DFT results

Sr$_{7}$Ga$_{16}$CrTe$_{16}$Se$_{16}$ (space group P2) by HSEsol -> computed band gap 1.88 eV
Rb$_{2}$CsNbO$_{4}$ (space group I-42m), +4.5% [001]/[100] shear strain by AM05 -> computed band gap 3.66 eV
LiSr2Mg2ScN4 (space group P21/c) by r²SCAN -> computed band gap 2.45 eV
CaAg$_{2}$SiSe$_{2}$S$_{2}$ (space group C2) by TM -> computed band gap 0.41 eV
LiSiAsO5 (space group P321) by r²SCAN -> computed band gap 3.28 eV
C$_{10}$H$_{15}$Cl (space group P-1) by HSE -> computed band gap 6.65 eV
CaPbSe$_{2}$ (space group P4/mmm) by r²SCAN -> computed band gap 0.98 eV
K$_{6}$MnS$_{4}$ (space group P6$_{3}$mc) by HSE -> computed band gap 2.71 eV
Cs$_{2}$HgZn$_{2}$H$_{6}$ (space group P-1) by HSE -> computed band gap 3.41 eV
C$_{16}$H$_{12}$BrNO$_{3}$ (space group P-1) by r²SCAN+rVV10 -> computed band gap 2.65 eV
AgC$_{5}$O$_{3}$NH$_{4}$S (space group C2) by HSE -> computed band gap 3.73 eV
Cs$_{2}$AgF$_{4}$ (space group Cmce) by r²SCANh -> computed band gap 1.98 eV [observed: Cs2AgF4 (phase not stated): optical gap = 2.2 eV (charge-transfer absorption, optical absorption)]